Simulation summary

According to PBEsol+DMFT, TiPtGe (space group P4/nmm, #129) has a coefficient of the T-linear term in the electronic heat capacity of 1.689 mJ/(mol K²). According to PBEsol+DMFT, Co4Pt3 (space group I4/mmm, #139) has a coefficient of the T-linear term in the electronic heat capacity of 166.11 mJ/(mol K²).